Calculated properties

Within r2SCAN, gasparite-(La) (LaAsO4) is found to have an elastic constant C46 of -10.0 GPa. Within r2SCAN, Mo2Rh5Pt5 (#12) is found to have an elastic constant C46 of 0.7 GPa.